Simulation summary

According to DFT-r2SCAN, LuMg5 (P4/mmm) has a density of states within about 0.2 eV of the Fermi energy of 0.404 states/eV per atom. According to DFT-r2SCAN, AlCaGe2Sr2 (Ibam) has a net magnetization of 0.13 μB per atom. According to r²SCAN+rVV10, CdB3O3(OH)5·H2O (P-1) has an energy above the convex hull of 1 meV atom⁻¹, a cohesive energy Ec of 4.82 eV per atom and a mass density of 2.99 g/cm³. At the r²SCAN with independent particles and HSE06's gap level, GaAlSb2 (P-4m2) shows a spread in the absorption edge across light polarizations of 0.04 eV, an electronic contribution to the relative permittivity at the independent-particle level of 11.58, a maximum theoretical power conversion efficiency (PCE) of a solar absorber layer 500 nm thick of 24.9 % and an α(589 nm) of 5.08 per μm. According to DFT-r2SCAN, As2AuLa2O (C2/m) has an energy above the convex hull of 0.0 meV atom⁻¹, a cohesive energy Ec of 5.23 eV per atom, a mass density of 7.90 g/cm³ and a ΔHf (incl. SOC) of -1.923 eV per atom. According to DFT-r2SCAN, AlMnY (Pnma) has an EFG tensor eigenvalue Vzz for Y of -2.62 ×10²¹ V/m², an EFG asymmetry parameter η at the Y site of 0.41, an EFG tensor eigenvalue Vzz for Mn of 2.04 ×10²¹ V/m², an EFG asymmetry parameter η at the Mn site of 0.22, an abs(CQ) for Mn of 16.3 MHz and a frequency of the uppermost Mn NQR line of 4.84 MHz. At the DFT-r2SCAN level, Er2Mn12P7 (P-6) (remark: metallic, and in good metals electrons carry most of the heat) shows a bulk/shear modulus ratio of 1.12, a longitudinal elastic wave velocity (vl) of 5.31 km s⁻¹, a transverse elastic wave velocity vt of 3.39 km s⁻¹, an average sound speed v_avg of 3.72 km s⁻¹, a characteristic Debye temperature Θ of 461 K and a lower limit of lattice thermal conductivity of 1.2 W/m·K. At the DFT-r2SCAN level, Au7Ga3Sn (C2/m) shows a per-atom electron population of the occupied Au(5d) states of 9.6, an occupied Au 5d band centre relative to EF of -4.69 eV, a per-atom electron population of the occupied Ga(4s) states of 1.4, an occupied Ga 4s band centre relative to EF of -6.46 eV, a per-atom electron population of the occupied Ga(4p) states of 2.2 and an occupied Ga 4p band centre relative to EF of -4.09 eV. At the DFT-r2SCAN level, AuLaPd2 (Pmma) shows a per-atom electron population of the occupied Au(5d) states of 9.6 and an occupied Au 5d band centre relative to EF of -4.52 eV. At the DFT-PBEsol level, N2Na2Si (C2/m) shows an incompressibility of 41 GPa. According to HSE12, AgCuSe4SiZn (I-4) (-1% (100) biaxial strain) has a minimum optical phonon frequency ω_min at the Γ point (imaginary modes negative) of 51.65 1/cm. At the DFT-r2SCAN level, ordered MgS0.25Te0.75 (R3m) shows an a of 4.423 angstrom, a unit cell dimension c of 43.60 angstrom, a mass density of 3.453 g/cm³ and an average nearest-neighbor distance ⟨dNN⟩ of 2.661 angstrom.